Simulation summary

Q: What does r2SCAN meta-GGA give for LaYPt8B2 in P6/mmm?
A: The volume is 16.4 Å³ per atom.

Task: estimate the DFT (PBEsol) result for ordered Cd0.2Zn0.8O in I-4m2 (remark: without LO-TO splitting).
Answer: highest zone-center phonon 525 cm⁻¹